[r2SCAN meta-GGA] AlGa3N2P2 (No. 156) (remark: doubtful: differences from other cells or methods may come from unequal k-meshes, smearings or other settings): frequency of the lowest Γ-point optical mode (negative values denote imaginary frequencies) = 77.60 1/cm
[DFT (PBEsol)] LuCuGa (No. 194): frequency of the lowest Γ-point optical mode (negative values denote imaginary frequencies) = 65.39 1/cm